| crystal | space group | functional | highest polar longitudinal optical phonon frequency [1/cm] |
|---|---|---|---|
| lithium chromate(V) | P212121, #19 | r2SCAN+U and HSE06 | 937 |
| ZnGa2Se2S2 | C2, #5 | r²SCAN | 367 |